We ran r2SCAN+rVV10 on Au2InTe4 (I41/amd) and found that its mean Bader charge (Au) is -0.18 e, its mean Bader charge (In) is 0.72 e and its mean Bader charge (Te) is -0.09 e.
We ran r²SCAN on K2NaTcO4 (I-4) and found that its mean Bader charge (K) is 0.84 e, its mean Bader charge (Na) is 0.88 e, its mean Bader charge (Tc) is 1.98 e and its mean Bader charge (O) is -1.14 e.
When Ag5TeSe4 (P-1) is calculated with r²SCAN, the mean Bader charge (Ag) is 0.29 e, the mean Bader charge (Te) is 0.62 e and the mean Bader charge (Se) is -0.52 e.
We ran r²SCAN on Ca2Au3Sn (Pmm2) and found that its mean Bader charge (Ca) is 1.44 e, its mean Bader charge (Au) is -0.91 e and its mean Bader charge (Sn) is -0.15 e.
When CaTi2Ir2 (I4/mmm) is calculated with r²SCAN, the mean Bader charge (Ca) is 1.41 e, the mean Bader charge (Ti) is 1.38 e and the mean Bader charge (Ir) is -2.08 e.
When YPd15In4 (P4/mmm) is calculated with r²SCAN, the mean Bader charge (Y) is 1.73 e, the mean Bader charge (Pd) is -0.34 e and the mean Bader charge (In) is 0.85 e.
When C12H20N6O2 (P-1) is calculated with r2SCAN+rVV10, the mean Bader charge (C) is 0.57 e, the mean Bader charge (H) is 0.09 e, the mean Bader charge (O) is -1.28 e and the mean Bader charge (N) is -1.00 e.
When RbNaZrS3 (C2/c) is calculated with r2SCAN+rVV10, the mean Bader charge (Rb) is 0.83 e, the mean Bader charge (Na) is 0.86 e, the mean Bader charge (Zr) is 2.14 e and the mean Bader charge (S) is -1.27 e.
We ran r²SCAN on Nb2Ga3Ge (C2/m) and found that its mean Bader charge (Nb) is 0.76 e, its mean Bader charge (Ga) is -0.20 e and its mean Bader charge (Ge) is -0.92 e.
When Y2Pd14B5 (I41/amd) is calculated with r²SCAN, the mean Bader charge (Y) is 1.82 e, the mean Bader charge (Pd) is -0.29 e and the mean Bader charge (B) is 0.08 e.
When ScZr2GaC (P4/mmm) is calculated with r²SCAN, the mean Bader charge (Sc) is 1.50 e, the mean Bader charge (Zr) is 1.37 e, the mean Bader charge (Ga) is -1.86 e and the mean Bader charge (C) is -2.38 e.
We ran r²SCAN on Sc2NiIrAl4 (Amm2) and found that its mean Bader charge (Sc) is 1.57 e, its mean Bader charge (Ni) is -3.19 e, its mean Bader charge (Ir) is -4.38 e and its mean Bader charge (Al) is 1.11 e.
We ran r2SCAN+rVV10 on K2LaInBr6 (P21/c) and found that its mean Bader charge (K) is 0.86 e, its mean Bader charge (La) is 2.00 e, its mean Bader charge (In) is 0.74 e and its mean Bader charge (Br) is -0.74 e.
When Hf3Ru4Ge (Pmmm) is calculated with r²SCAN, the mean Bader charge (Hf) is 1.62 e, the mean Bader charge (Ru) is -1.22 e and the mean Bader charge (Ge) is 0.01 e.
We ran r²SCAN on Ca2FeSi2 (C2/m) and found that its mean Bader charge (Ca) is 1.34 e, its mean Bader charge (Fe) is -0.12 e and its mean Bader charge (Si) is -1.27 e.
When K5OIBr2 (Immm) is calculated with r2SCAN+rVV10, the mean Bader charge (K) is 0.81 e, the mean Bader charge (O) is -1.51 e, the mean Bader charge (I) is -0.83 e and the mean Bader charge (Br) is -0.84 e.
When Ti2WSi2 (P4/mbm) is calculated with r²SCAN, the mean Bader charge (Ti) is 1.33 e, the mean Bader charge (W) is -0.31 e and the mean Bader charge (Si) is -1.18 e.
When GaNbO4 (P2/c) is calculated with r²SCAN, the mean Bader charge (Ga) is 2.06 e, the mean Bader charge (Nb) is 2.89 e and the mean Bader charge (O) is -1.24 e.
When CaP2O6 (Cc) is calculated with r²SCAN, the mean Bader charge (Ca) is 1.70 e, the mean Bader charge (P) is 3.89 e and the mean Bader charge (O) is -1.58 e.
We ran r²SCAN on Ba3Ag4Ge4 (Immm) and found that its mean Bader charge (Ba) is 1.29 e, its mean Bader charge (Ag) is -0.38 e and its mean Bader charge (Ge) is -0.58 e.
We ran r²SCAN on La2CuZn3 (Fmmm) and found that its mean Bader charge (La) is 1.34 e, its mean Bader charge (Cu) is -0.77 e and its mean Bader charge (Zn) is -0.64 e.
We ran r²SCAN on CaZn2Ga (Amm2) and found that its mean Bader charge (Ca) is 1.35 e, its mean Bader charge (Zn) is -0.40 e and its mean Bader charge (Ga) is -0.56 e.
We ran r²SCAN on Pd5AuAl6 (Cmmm) and found that its mean Bader charge (Pd) is -1.76 e, its mean Bader charge (Au) is -2.07 e and its mean Bader charge (Al) is 1.82 e.
We ran r²SCAN on Ac2MgGeO6 (P4/mmm) and found that its mean Bader charge (Mg) is 1.75 e, its mean Bader charge (Ac) is 2.28 e, its mean Bader charge (Ge) is 2.51 e and its mean Bader charge (O) is -1.47 e.